Simulation summary

We ran r2SCAN on monazite-type SrSeO4 and found that its volume of the unit cell is 350.2 Å³, its number of formula units Z is 4 and its volume per atom is 14.59 Å³.
We ran MACE-MPA-0 (machine-learned potential) on Pb2ZrSnO6 [R3m] and found that its conventional cell volume (hexagonal axes, 30 atoms) is 444.1 Å³.
We ran PBEsol on BaAl6Ge2 [P4/mmm] and found that its cell volume V is 179.5 Å³, its number of atoms in the cell is 9 and its volume per atom is 19.94 Å³.
We ran r2SCAN on Zr2Fe3Al [R-3m] and found that its unit cell volume (hexagonal axes, 18 atoms) is 275.8 Å³.
When high quartz (SiO2) is calculated with r2SCAN, the volume of the conventional unit cell is 123.0 Å³ and the number of formula units Z is 3.
When rock-salt YbSe [Fm-3m] is calculated with PET-OMat-S (machine-learned potential), the unit-cell volume is 180.6 Å³ and the number of atoms in the cell is 8.
We ran r2SCAN on TiNbRh4Al2 [Pmm2] and found that its unit cell volume is 117.5 Å³ and its number of atoms in the cell is 8.
When Mn6Fe3Se10 [C222] is calculated with r2SCAN, the volume of the unit cell (38 atoms) is 933.7 Å³.
When ZrRhGa [Amm2] is calculated with PET-MAD-S 1.6 (machine-learned potential), the cell volume is 101.4 Å³, the number of atoms in the cell is 6 and the volume per atom is 16.90 Å³.
We ran r2SCAN+U on Al3CrO6 [R-3] and found that its unit cell volume (hexagonal axes, Z = 6) is 529.2 Å³ and its volume per atom is 8.820 Å³.
When Ti2Ni4ZnAl [P-3m1] is calculated with PET-OMat-S (machine-learned potential), the cell volume is 106.3 Å³, the number of formula units Z is 1 and the volume per atom is 13.29 Å³.
We ran r2SCAN on Sc8RuZn2 [C2/m] and found that its cell volume V is 459.8 Å³ and its number of formula units Z is 2.